First-principles data

Formula  Symmetry  Case  Functional  Remark  Result
monoclinic Ba₂ZnIn₂  C2/m, no. 12  -  r²SCAN  -  K0 27 GPa
monoclinic Rb₂Ba₃Cu₂Sb₂S₁₀  C2/m, no. 12  -  r²SCAN and r²SCAN+rVV10  -  static relative permittivity 12.0
cubic Fe₃Zn(1 0 0) surface  Fm3̄m, no. 225  -  r²SCAN  -  surface formation energy 2.10 J m-2
cubic ZrFeSb  F4̄3m, no. 216  -  r²SCAN  -  highest magnetic moment on any atom 1.66 μ_B; Js 0.20 T; abs(P(EF)) 99 %; energy gain of the FM state over the most stable alternative spin configuration 12 meV per magnetic atom
tetragonal Li₃BiS₄  I4̄2m, no. 121  -  rev-vdW-DF2  -  softest optical mode frequency at q = 0 (negative if unstable) 84.13 cm^-1
2H-MoS2  P63/mmc  Ti on Mo's site  HSE06  -  spin magnetic moment in the 0 charge state 0 μ_B; spin magnetic moment in the -1 charge state 1 μ_B; spin magnetic moment in the -2 charge state 0 μ_B
orthorhombic Sc₃P₂S  Immm, no. 71  -  r²SCAN  -  shear modulus μ 74.4 GPa; elastic modulus 180 GPa; Poisson's coefficient ν 0.21; crystal density 3.44 g/cm³; hydrostatic bulk modulus 104 GPa; AU 0.29
amorphous Si79Mg13Al8 oxide  -  -  r²SCAN+rVV10  a learned potential made the glass; this method failed its lab check; its conductivities tend to be low  harmonic (Allen-Feldman) thermal conductivity at 100 K 0.480 W/(m K); harmonic (Allen-Feldman) thermal conductivity at 150 K 0.679 W/(m K); harmonic (Allen-Feldman) thermal conductivity at 200 K 0.818 W/(m K); harmonic (Allen-Feldman) thermal conductivity at 250 K 0.917 W/(m K); harmonic (Allen-Feldman) thermal conductivity at 400 K 1.09 W/(m K); harmonic (Allen-Feldman) thermal conductivity at 500 K 1.16 W/(m K)